1. Ba2Mg12Ga7 (P-3, #147): r²SCAN convex hull distance ΔE_hull 21 meV/atom, E_coh 2.36 eV/atom, D(E_F) 0.45 per eV per atom, bare Sommerfeld coefficient 22.1 mJ/(mol K²), mass density 3.58 g/cm³
2. Sc5HfCo6 (Cmmm, #65): r²SCAN convex hull distance ΔE_hull 1 meV/atom, E_coh 4.90 eV/atom, D(E_F) 0.36 per eV per atom, bare Sommerfeld coefficient 10.1 mJ/(mol K²), mass density 6.76 g/cm³, formation energy E_f calculated with spin–orbit coupling (SOC) -0.329 eV/atom
3. SrAu3Zn2 (P6/mmm, #191): r²SCAN convex hull distance ΔE_hull 54 meV/atom, E_coh 3.00 eV/atom, D(E_F) 0.33 per eV per atom, bare Sommerfeld coefficient 4.62 mJ/(mol K²), mass density 11.11 g/cm³, formation energy E_f calculated with spin–orbit coupling (SOC) -0.514 eV/atom
4. SrPdPtP (Imm2, #44): r²SCAN convex hull distance ΔE_hull 102 meV/atom, E_coh 4.67 eV/atom, D(E_F) 0.33 per eV per atom, bare Sommerfeld coefficient 3.12 mJ/(mol K²), mass density 8.30 g/cm³, formation energy E_f calculated with spin–orbit coupling (SOC) -0.905 eV/atom
5. Sr5As2S2 (Cmcm, #63): PET-MAD, harmonic, on a structure that the potential relaxed and DFT didn't MLIP ratio of the top to the bottom of the first phonon gap (1 if gapless) 1, ZPE (MLIP) 24.5 meV/atom, vibrational contribution to the entropy at T = 298 K (ML potential) 351.0 J/(mol K)
6. SrCa2CuF8 (P-1, #2): r²SCAN constant-volume heat capacity at 50 K 49 J/(mol K), constant-volume heat capacity at 100 K 132 J/(mol K), constant-volume heat capacity at 200 K 227 J/(mol K), constant-volume heat capacity at 298 K 262 J/(mol K), constant-volume heat capacity at 600 K 289 J/(mol K), constant-volume heat capacity at 1000 K 295 J/(mol K)
7. NbCo5 (P-62m, #189), in the unit cell of MnCo5: PBEsol+DMFT Sommerfeld coefficient γ 36.726 mJ/(mol K²)
8. Co4Ni2Rh3 (C2/m, #12): r²SCAN convex hull distance ΔE_hull 54 meV/atom, E_coh 4.92 eV/atom, D(E_F) 0.96 per eV per atom, bare Sommerfeld coefficient 20.34 mJ/(mol K²), mass density 10.2 g/cm³
9. ScZr2Al (P4/mmm, #123): r²SCAN softest optical mode frequency at q = 0 (negative if unstable) 113.7 1/cm, average linear thermal expansion coefficient at room temperature 8.193 ppm/K, overall Grueneisen parameter (T = 300 K) 1.145, C_p at room temperature 97.60 J/(mol K), 298.15 K entropy 133.84 J/(mol K)
10. Mg2Ti7O15 (P21/m, #11): r²SCAN+U convex hull distance ΔE_hull 0.0 meV/atom, D(E_F) 0.07 per eV per atom, bare Sommerfeld coefficient 4.1 mJ/(mol K²), mass density 3.75 g/cm³
11. Sr6YCr(BO3)6 (R-3, #148): r²SCAN+U constant-volume heat capacity at 50 K 93 J/(mol K), constant-volume heat capacity at 100 K 250 J/(mol K), constant-volume heat capacity at 200 K 435 J/(mol K), constant-volume heat capacity at 298 K 538 J/(mol K), constant-volume heat capacity at 600 K 691 J/(mol K), constant-volume heat capacity at 1000 K 752 J/(mol K)
12. BiMoN2 (R-3m, #166): PBEsol+DMFT Sommerfeld coefficient γ 10.348 mJ/(mol K²)
13. Sc12Co5Bi (Immm, #71): r²SCAN convex hull distance ΔE_hull 0.0 meV/atom, E_coh 4.41 eV/atom, D(E_F) 0.61 per eV per atom, bare Sommerfeld coefficient 25.7 mJ/(mol K²), mass density 4.89 g/cm³, formation energy E_f calculated with spin–orbit coupling (SOC) -0.279 eV/atom
14. Sn3TeSe6 (P21/m, #11): r²SCAN+rVV10 convex hull distance ΔE_hull 119 meV/atom, E_coh 3.19 eV/atom, D(E_F) 0.009 per eV per atom, bare Sommerfeld coefficient 0.2 mJ/(mol K²), mass density 5.63 g/cm³, formation energy E_f calculated with spin–orbit coupling (SOC) -0.273 eV/atom
15. LaMgIn (P-62m, #189): r²SCAN convex hull distance ΔE_hull 0.0 meV/atom, E_coh 3.22 eV/atom, D(E_F) 0.14 per eV per atom, bare Sommerfeld coefficient 0.96 mJ/(mol K²), mass density 5.36 g/cm³
16. TiSn4O10 (P-421m, #113): r²SCAN, harmonic upper bound over lower bound of the lowest forbidden phonon frequency range (DFT-r2SCAN, 1 if there is none) 1.02, E_ZPE (r2SCAN) 71.3 meV/atom, r²SCAN-calculated S_vib at 298 K 264 J/(mol K)